- CsSmMnSe3 (No. 63), temperature: 300 K: r²SCAN+rVV10 cubic forces at classical thermal displacements percent of harmonic 21, four phonon percent of heat carrying phonons scattering 14, tunnelling percent of conductivity 5
- Al2GeO4F2 (No. 62), temperature: 300 K: r²SCAN cubic forces at classical thermal displacements percent of harmonic 13, four phonon percent of heat carrying phonons scattering 2, tunnelling percent of conductivity 3
- BaSr3Sb2O (No. 107), temperature: 300 K: r²SCAN+rVV10 cubic forces at classical thermal displacements percent of harmonic 17, four phonon percent of heat carrying phonons scattering 10, tunnelling percent of conductivity 3
- RbNa2Au3As2 (No. 166), temperature: 300 K: r²SCAN+rVV10 cubic forces at classical thermal displacements percent of harmonic 25, four phonon percent of heat carrying phonons scattering 20, tunnelling percent of conductivity 18
- CsCr5Se8 (No. 12), temperature: 300 K: r²SCAN cubic forces at classical thermal displacements percent of harmonic 17, four phonon percent of heat carrying phonons scattering 9, tunnelling percent of conductivity 4
- CaHf(AsO4)2 (I-4m2), at 600 K: r²SCAN cubic forces at classical thermal displacements percent of harmonic 20, four phonon percent of heat carrying phonons scattering 10, tunnelling percent of conductivity 14
- CaGa2P2 (No. 194), temperature: 600 K: r²SCAN cubic forces at classical thermal displacements percent of harmonic 25, four phonon percent of heat carrying phonons scattering 9, tunnelling percent of conductivity 6
- CsCr5S8 (No. 12), temperature: 600 K: r²SCAN cubic forces at classical thermal displacements percent of harmonic 22, four phonon percent of heat carrying phonons scattering 14, tunnelling percent of conductivity 7
- In2GaVO6 (R3), at 300 K: r²SCAN+U cubic forces at classical thermal displacements percent of harmonic 16, four phonon percent of heat carrying phonons scattering 4, tunnelling percent of conductivity 6
- PdSO4 (No. 84), temperature: 600 K: r²SCAN cubic forces at classical thermal displacements percent of harmonic 19, four phonon percent of heat carrying phonons scattering 23, tunnelling percent of conductivity 5
- KHSeO3 (No. 2), temperature: 300 K: r²SCAN cubic forces at classical thermal displacements percent of harmonic 21
- CrSe2 (R3m), at 600 K: r²SCAN+rVV10 cubic forces at classical thermal displacements percent of harmonic 23, four phonon percent of heat carrying phonons scattering 7, tunnelling percent of conductivity 0.00
- SrPtSbO6 (No. 149), temperature: 300 K: r²SCAN cubic forces at classical thermal displacements percent of harmonic 15, four phonon percent of heat carrying phonons scattering 4, tunnelling percent of conductivity 3
- NaBa3TaO6 (No. 167), temperature: 600 K: r²SCAN cubic forces at classical thermal displacements percent of harmonic 25, four phonon percent of heat carrying phonons scattering 11, tunnelling percent of conductivity 23
- ZrGe2O6 (No. 162), temperature: 300 K: r²SCAN cubic forces at classical thermal displacements percent of harmonic 12, four phonon percent of heat carrying phonons scattering 2, tunnelling percent of conductivity 3
- SrLaAsTe (No. 160), temperature: 600 K: r²SCAN+rVV10 cubic forces at classical thermal displacements percent of harmonic 25, four phonon percent of heat carrying phonons scattering 17, tunnelling percent of conductivity 3
- MnPtPaO6 (No. 15), temperature: 300 K: r²SCAN cubic forces at classical thermal displacements percent of harmonic 15, four phonon percent of heat carrying phonons scattering 3, tunnelling percent of conductivity 6
- Gd3BiO7 (Cmcm), at 300 K: r²SCAN cubic forces at classical thermal displacements percent of harmonic 15, four phonon percent of heat carrying phonons scattering 17, tunnelling percent of conductivity 23
- Sr2FeH6 (No. 225), temperature: 300 K: r²SCAN cubic forces at classical thermal displacements percent of harmonic 18, four phonon percent of heat carrying phonons scattering 7, tunnelling percent of conductivity 1
- Nb4N5 (I4/m), at 600 K: r²SCAN cubic forces at classical thermal displacements percent of harmonic 20, four phonon percent of heat carrying phonons scattering 14, tunnelling percent of conductivity 5
- ZnSnSbP (No. 24), temperature: 300 K: r²SCAN+rVV10 cubic forces at classical thermal displacements percent of harmonic 18, four phonon percent of heat carrying phonons scattering 14, tunnelling percent of conductivity 1
- BaCd2P2 (No. 164), temperature: 300 K: r²SCAN+rVV10 cubic forces at classical thermal displacements percent of harmonic 22, four phonon percent of heat carrying phonons scattering 17, tunnelling percent of conductivity 1
- Na4Al3Ge3O12Cl (P-43n), at 600 K: r²SCAN cubic forces at classical thermal displacements percent of harmonic 23, four phonon percent of heat carrying phonons scattering 21, tunnelling percent of conductivity 23
- Gd2Zr2O7 (C2/m), at 300 K: r²SCAN cubic forces at classical thermal displacements percent of harmonic 15, four phonon percent of heat carrying phonons scattering 13, tunnelling percent of conductivity 7